r2SCAN meta-GGA gives AuC2InV4 [#187] a field gradient Vzz (In) of -20.7 ×10²¹ V/m², a field gradient's asymmetry (In) of 0.00, a quadrupole coupling size (In) of 386 MHz, a highest NQR line (In) of 64.3 MHz and a field gradient's asymmetry (C) of 0.00.